Computed values

r2SCAN meta-GGA gives orthorhombic Na2SiO3 [Cmc2_1] (remark: signs depend on the cell's orientation) a piezoelectric strain coefficient (d15) of 2.7 pC/N, a piezoelectric strain coefficient (d24) of 1.9 pC/N, a piezoelectric strain coefficient (d31) of 1.3 pC/N, a piezoelectric strain coefficient (d32) of 3.1 pC/N and a piezoelectric strain coefficient (d33) of -5.7 pC/N.
r²SCAN+rVV10 and r²SCAN predicts that tetragonal BaSiAs2 [I-42d] (remark: signs depend on the cell's orientation) has a piezoelectric strain coefficient (d14) of 5.4 pC/N and a piezoelectric strain coefficient (d36) of 19.1 pC/N.
r²SCAN+rVV10 and r²SCAN gives GaGeSbSe [P3m1] (remark: signs depend on the cell's orientation) a piezoelectric strain coefficient (d15) of -3.1 pC/N, a piezoelectric strain coefficient (d22) of 4.1 pC/N, a piezoelectric strain coefficient (d31) of 3.4 pC/N and a piezoelectric strain coefficient (d33) of -10.9 pC/N.
r2SCAN meta-GGA gives tetragonal Sn2PtFeTa2 [I-42d] (remark: signs depend on the cell's orientation) a piezoelectric strain coefficient (d14) of 14.1 pC/N and a piezoelectric strain coefficient (d36) of 20.2 pC/N.
r2SCAN meta-GGA predicts that triclinic Ga2BaSiS6 [P1] (remark: signs depend on the cell's orientation) has a piezoelectric strain coefficient (d31) of 0.6 pC/N, a piezoelectric strain coefficient (d32) of 0.7 pC/N, a piezoelectric strain coefficient (d33) of -5.9 pC/N, a piezoelectric strain coefficient (d34) of -11.9 pC/N, a piezoelectric strain coefficient (d35) of 6.6 pC/N and a piezoelectric strain coefficient (d36) of -5.9 pC/N.
r²SCAN+rVV10 and r²SCAN predicts that chalcopyrite LiInSe2 [I-42d] (remark: signs depend on the cell's orientation) has a piezoelectric strain coefficient (d14) of 6.7 pC/N and a piezoelectric strain coefficient (d36) of 9.2 pC/N.
r2SCAN meta-GGA gives hexagonal TiRb2F6 [P6_3mc] (remark: signs depend on the cell's orientation) a piezoelectric strain coefficient (d15) of -1.3 pC/N, a piezoelectric strain coefficient (d31) of 0.9 pC/N and a piezoelectric strain coefficient (d33) of 2.2 pC/N.
r2SCAN meta-GGA predicts that tetragonal Zn2HgMgS4 [I-42m] (remark: signs depend on the cell's orientation) has a piezoelectric strain coefficient (d14) of 10.1 pC/N and a piezoelectric strain coefficient (d36) of 5.7 pC/N.
r²SCAN+rVV10 and r²SCAN gives CdAlSbS [R3m] (remark: signs depend on the cell's orientation) a piezoelectric strain coefficient (d15) of 3.0 pC/N, a piezoelectric strain coefficient (d22) of 0.3 pC/N, a piezoelectric strain coefficient (d31) of -0.2 pC/N and a piezoelectric strain coefficient (d33) of -3.6 pC/N.
r2SCAN meta-GGA gives trigonal BaB12H12 [P31c] (remark: signs depend on the cell's orientation) a piezoelectric strain coefficient (d11) of 4.4 pC/N, a piezoelectric strain coefficient (d15) of 1.7 pC/N, a piezoelectric strain coefficient (d31) of 0.1 pC/N and a piezoelectric strain coefficient (d33) of 0.0 pC/N.
r2SCAN meta-GGA predicts that Zn4P6N12S [I-43m] (remark: signs depend on the cell's orientation) has a piezoelectric strain coefficient (d14) of 1.1 pC/N.
r2SCAN meta-GGA predicts that Y11Nb3O24 [P1] (remark: signs depend on the cell's orientation) has a piezoelectric strain coefficient (d11) of -1.3 pC/N, a piezoelectric strain coefficient (d12) of 0.0 pC/N, a piezoelectric strain coefficient (d13) of -0.6 pC/N, a piezoelectric strain coefficient (d14) of -6.4 pC/N, a piezoelectric strain coefficient (d15) of 0.6 pC/N and a piezoelectric strain coefficient (d16) of -0.3 pC/N.
r2SCAN meta-GGA gives tetragonal BeZnGe2N4 [I-4] (remark: signs depend on the cell's orientation) a piezoelectric strain coefficient (d14) of -0.6 pC/N, a piezoelectric strain coefficient (d15) of 0.6 pC/N, a piezoelectric strain coefficient (d31) of 0.4 pC/N and a piezoelectric strain coefficient (d36) of -1.1 pC/N.
r2SCAN meta-GGA gives CdZn3Se4 [P-43m] (remark: signs depend on the cell's orientation) a piezoelectric strain coefficient (d14) of 1.7 pC/N.
r²SCAN+rVV10 and r²SCAN predicts that orthorhombic ZnCaBaP2 [Cmc2_1] (remark: signs depend on the cell's orientation) has a piezoelectric strain coefficient (d15) of 4.6 pC/N, a piezoelectric strain coefficient (d24) of 13.5 pC/N, a piezoelectric strain coefficient (d31) of 2.6 pC/N, a piezoelectric strain coefficient (d32) of 13.9 pC/N and a piezoelectric strain coefficient (d33) of -24.0 pC/N.
r²SCAN+U and HSE06 predicts that monoclinic SnMnMgLaO6 [Pc] (remark: signs depend on the cell's orientation) has a piezoelectric strain coefficient (d11) of 1.9 pC/N, a piezoelectric strain coefficient (d12) of -0.3 pC/N, a piezoelectric strain coefficient (d13) of -4.6 pC/N, a piezoelectric strain coefficient (d15) of -2.1 pC/N, a piezoelectric strain coefficient (d24) of -1.6 pC/N and a piezoelectric strain coefficient (d26) of -4.3 pC/N.
r2SCAN meta-GGA gives orthorhombic AlBiAg2S4 [Pmn2_1] (remark: signs depend on the cell's orientation) a piezoelectric strain coefficient (d15) of 13.5 pC/N, a piezoelectric strain coefficient (d24) of -26.7 pC/N, a piezoelectric strain coefficient (d31) of -2.8 pC/N, a piezoelectric strain coefficient (d32) of -6.1 pC/N and a piezoelectric strain coefficient (d33) of 11.7 pC/N.
r²SCAN+rVV10 and PBEsol+U predicts that monoclinic In4MnZnS8 [Cm] (remark: signs depend on the cell's orientation) has a piezoelectric strain coefficient (d11) of -7.8 pC/N, a piezoelectric strain coefficient (d12) of 0.4 pC/N, a piezoelectric strain coefficient (d13) of 0.4 pC/N, a piezoelectric strain coefficient (d15) of -1.0 pC/N, a piezoelectric strain coefficient (d24) of -1.7 pC/N and a piezoelectric strain coefficient (d26) of 1.3 pC/N.
r²SCAN+rVV10 and r²SCAN predicts that orthorhombic SnCdAg2S4 [Pmn2_1] (remark: signs depend on the cell's orientation) has a piezoelectric strain coefficient (d15) of -18.8 pC/N, a piezoelectric strain coefficient (d24) of -21.4 pC/N, a piezoelectric strain coefficient (d31) of -3.6 pC/N, a piezoelectric strain coefficient (d32) of -9.1 pC/N and a piezoelectric strain coefficient (d33) of 11.6 pC/N.
r2SCAN meta-GGA predicts that hilgardite-1A (Ca2B5O9Cl·H2O) [P1] (remark: signs depend on the cell's orientation) has a piezoelectric strain coefficient (d31) of 2.1 pC/N, a piezoelectric strain coefficient (d32) of 0.5 pC/N, a piezoelectric strain coefficient (d33) of -6.6 pC/N, a piezoelectric strain coefficient (d34) of -6.2 pC/N, a piezoelectric strain coefficient (d35) of 1.2 pC/N and a piezoelectric strain coefficient (d36) of 2.6 pC/N.
r2SCAN meta-GGA predicts that monoclinic YLaO3 [C2] (remark: signs depend on the cell's orientation) has a piezoelectric strain coefficient (d34) of -0.4 pC/N and a piezoelectric strain coefficient (d36) of -0.3 pC/N.
r2SCAN meta-GGA gives monoclinic Al2CaO4 [P2_1] (remark: signs depend on the cell's orientation) a piezoelectric strain coefficient (d14) of -0.9 pC/N, a piezoelectric strain coefficient (d16) of -4.0 pC/N, a piezoelectric strain coefficient (d21) of 2.3 pC/N, a piezoelectric strain coefficient (d22) of -7.1 pC/N, a piezoelectric strain coefficient (d23) of -0.9 pC/N and a piezoelectric strain coefficient (d25) of 0.6 pC/N.
r²SCAN+rVV10 and r²SCAN gives orthorhombic HgMgSe2 [Pna2_1] (remark: signs depend on the cell's orientation) a piezoelectric strain coefficient (d15) of -18.7 pC/N, a piezoelectric strain coefficient (d24) of -16.3 pC/N, a piezoelectric strain coefficient (d31) of -5.1 pC/N, a piezoelectric strain coefficient (d32) of -4.1 pC/N and a piezoelectric strain coefficient (d33) of 8.1 pC/N.
r²SCAN+U and HSE06 predicts that SrLaMnTaO6 [Pc] (remark: signs depend on the cell's orientation) has a piezoelectric strain coefficient (d11) of -1.5 pC/N, a piezoelectric strain coefficient (d12) of 0.5 pC/N, a piezoelectric strain coefficient (d13) of 0.1 pC/N, a piezoelectric strain coefficient (d15) of 2.4 pC/N, a piezoelectric strain coefficient (d24) of -4.0 pC/N and a piezoelectric strain coefficient (d26) of -2.9 pC/N.
r²SCAN+U and HSE06 predicts that triclinic Ti5O9 [P1] (remark: signs depend on the cell's orientation) has a piezoelectric strain coefficient (d11) of -0.4 pC/N, a piezoelectric strain coefficient (d12) of -2.8 pC/N, a piezoelectric strain coefficient (d13) of 2.1 pC/N, a piezoelectric strain coefficient (d14) of -0.5 pC/N, a piezoelectric strain coefficient (d15) of -8.8 pC/N and a piezoelectric strain coefficient (d16) of -6.8 pC/N.
r²SCAN+U and HSE06 predicts that monoclinic Ni3MgCa4Si8O24 [C2] (remark: signs depend on the cell's orientation) has a piezoelectric strain coefficient (d34) of 0.2 pC/N and a piezoelectric strain coefficient (d36) of 0.0 pC/N.
r2SCAN meta-GGA predicts that monoclinic Cu2C5NH4SBr [Pc] (remark: signs depend on the cell's orientation) has a piezoelectric strain coefficient (d31) of -3.8 pC/N, a piezoelectric strain coefficient (d32) of 1.6 pC/N, a piezoelectric strain coefficient (d33) of 2.6 pC/N and a piezoelectric strain coefficient (d35) of 1.2 pC/N.
r2SCAN meta-GGA gives MgCdS2 [P-4m2] (remark: signs depend on the cell's orientation) a piezoelectric strain coefficient (d15) of 10.4 pC/N and a piezoelectric strain coefficient (d31) of 5.7 pC/N.
r²SCAN+rVV10 and r²SCAN predicts that tetragonal ZnCd2Hg2Te5 [I-4m2] (remark: signs depend on the cell's orientation) has a piezoelectric strain coefficient (d15) of -3.2 pC/N and a piezoelectric strain coefficient (d31) of -1.6 pC/N.
r2SCAN meta-GGA predicts that La3Y13O24 [P1] (remark: signs depend on the cell's orientation) has a piezoelectric strain coefficient (d21) of -0.1 pC/N, a piezoelectric strain coefficient (d22) of 0.5 pC/N, a piezoelectric strain coefficient (d23) of 0.0 pC/N, a piezoelectric strain coefficient (d24) of -0.5 pC/N, a piezoelectric strain coefficient (d25) of -0.3 pC/N and a piezoelectric strain coefficient (d26) of 0.0 pC/N.
r²SCAN+rVV10 and HSE06 gives Mg4MnSe5 [I-4] (remark: signs depend on the cell's orientation) a piezoelectric strain coefficient (d14) of 7.3 pC/N, a piezoelectric strain coefficient (d15) of 5.5 pC/N, a piezoelectric strain coefficient (d31) of 2.7 pC/N and a piezoelectric strain coefficient (d36) of 7.3 pC/N.
r2SCAN meta-GGA predicts that GaPOSe3 [P1] (remark: signs depend on the cell's orientation) has a piezoelectric strain coefficient (d11) of 3.3 pC/N, a piezoelectric strain coefficient (d12) of 4.0 pC/N, a piezoelectric strain coefficient (d13) of -2.6 pC/N, a piezoelectric strain coefficient (d14) of 1.1 pC/N, a piezoelectric strain coefficient (d15) of -0.9 pC/N and a piezoelectric strain coefficient (d16) of -2.2 pC/N.